First-principles data

Sn (Cmce) by DFT (PBE) => unit cell volume 447.5 Å³, number of atoms in the cell 16, volume per atom 27.97 Å³
Fe2Be (Cmcm) by DFT (PBEsol) => cell volume 116.8 Å³, number of atoms in the cell 12
Rb2Pb3Te5 (C2/m) by HSE06 hybrid DFT => unit-cell volume (Z = 2) 832.4 Å³
Cs2NaBiCl6 (Fm-3m) by DFT (PBE) => volume of the unit cell 1352 Å³, number of atoms in the cell 40, volume per atom 33.79 Å³
MgZnGe2O6 (R3) by DFT (PBEsol) => conventional cell volume (hexagonal axes) 296.0 Å³, number of formula units Z 3
millerite (NiS) (R3m) by r2SCAN meta-GGA => cell volume V (hexagonal axes) 249.7 Å³, number of atoms in the cell 18, volume per atom 13.87 Å³
stephanite (Ag5SbS4) by rev-vdW-DF2 => cell volume V 832.8 Å³, number of formula units Z 4
TiV3 (Fm-3m) by r2SCAN meta-GGA => volume of the conventional unit cell 238.2 Å³, number of formula units Z 4
Mo2SSe3 (P3m1) by GFN1-xTB (tight binding) (remark: doubtful: it relaxed to a cell whose proportions differ from the given one's by over 8%) => cell volume 117.6 Å³, number of formula units Z 1
BiSbI2 (C2/m) by r2SCAN+rVV10 => cell volume 628.6 Å³, number of formula units Z 4
SrSiAs2 (I-42d) by PET-OMat-S (machine-learned potential) => unit cell volume (Z = 4) 415.4 Å³
CaGe4O9 (C2) by r2SCAN meta-GGA => unit cell volume (Z = 2) 387.5 Å³
RbMg4P2As (P4/mmm) by HSE06 hybrid DFT => unit cell volume 201.6 Å³, number of atoms in the cell 8
TaCo5Al4 (P4/mmm) by PET-OMat-S (machine-learned potential) => unit cell volume 121.0 Å³, number of atoms in the cell 10
Nb2PtNi (P4/mmm) by DFT-LDA => unit cell volume (4 atoms) 59.06 Å³
NaLiTa2S4 (P-3m1) by r2SCAN meta-GGA => unit cell volume 133.2 Å³, number of formula units Z 1
LiSc3O (Pm-3m) by r2SCAN meta-GGA => unit-cell volume (Z = 1) 87.90 Å³
NbWB2 (Pmc21) by DFT (PBEsol) => volume of the unit cell (8 atoms) 85.64 Å³
MgZn3O4 (Pmmm) by AM05 => conventional cell volume 77.39 Å³, number of formula units Z 1
In2Ga3N5 (Pna21) by r2SCAN meta-GGA => cell volume V (40 atoms) 515.6 Å³
Sc2HfN3 (Immm) by r2SCAN meta-GGA => cell volume V 136.9 Å³, number of formula units Z 2
SrPd2Si2 (I4/mmm) by r2SCAN meta-GGA => cell volume V (Z = 2) 185.7 Å³, volume per atom 18.57 Å³
chalcostibite CuSbS2 (Pnma) by vdW-DF-cx => unit cell volume 324.6 Å³, number of formula units Z 4
Fe2Co (P-6m2) by r2SCAN meta-GGA => unit cell volume (Z = 2) 59.31 Å³
CsRbPb2Br6 (Pmn21) by DFT (PBEsol) => volume of the conventional unit cell 713.4 Å³, number of formula units Z 2
ErMo3 (P21/c) by r2SCAN meta-GGA => cell volume 1523 Å³, number of formula units Z 20
CuZn2GaTe4 (Pc) by r2SCAN meta-GGA => volume of the unit cell 447.2 Å³, number of atoms in the cell 16
Ir2NiGa (P4/mmm) by DFT (PBEsol) => conventional cell volume 51.69 Å³, number of atoms in the cell 4
AlBP2 (P-4m2) by DFT (PBEsol) => unit cell volume (Z = 1) 62.82 Å³
Ni6SiS2 (I4mm) by r2SCAN+rVV10 => volume of the unit cell 212.6 Å³, number of atoms in the cell 18
Ta2Si (I4/mcm) by PET-OMat-S (machine-learned potential) => unit cell volume (Z = 4) 194.3 Å³
InGaO3 (Cm) by MACE-MPA-0 (machine-learned potential) => cell volume (Z = 4) 249.1 Å³